DFT results

With r²SCAN, we obtain for the Tb-Ir-Ga compound TbIrGa in No. 62 (remark: 4f moments left out) a magnetic moment per formula unit of 0.00 μB.
Calculations on Gd3TaO7 (gadolinium tantalum oxide) in No. 62 with r²SCAN yield a magnetic moment per formula unit of 0.00 μB.
Calculations on Ni3Rh3Ge2As2 in Amm2 with r²SCAN yield a magnetic moment per formula unit of 0.00 μB.
Calculations on Sr2MnO4 (strontium manganese oxide) in No. 139 with r²SCAN+U yield a magnetic moment per formula unit of 0.00 μB.
With r²SCAN+rVV10, we obtain for Cu2FeI4 (copper iron iodide) in No. 121 a magnetic moment per formula unit of 0.00 μB.
Calculations on CuCdAlS3 in Cm with r²SCAN yield a magnetic moment per formula unit of 0.00 μB.
Calculations on potassium perchlorate (KClO4) in No. 62 with r²SCAN yield a magnetic moment per formula unit of 0.00 μB.
With r²SCAN+rVV10, we obtain for Ba2PdTe (barium palladium telluride) in No. 166 a magnetic moment per formula unit of 0.00 μB.
With r²SCAN, we obtain for CaPtCd in Pnma a magnetic moment per formula unit of 0.00 μB.
Calculations on Na3Ba2SrP3 (sodium barium strontium phosphide) in No. 189 with HSEsol yield a magnetic moment per formula unit of 0.00 μB.
Calculations on Cd2Fe3Si (cadmium iron silicide) in No. 166 with r²SCAN (remark: another spin order may be lower) yield a magnetic moment per formula unit of 7.54 μB.
With r²SCAN, we obtain for Ba7 Ca8 Ni1 O32 in No. 1 a magnetic moment per formula unit of 0.00 μB.